When O4Sn2Th (I4/mmm, #139) is calculated with r2SCAN, the Sn s character of the valence band edge is 44 %.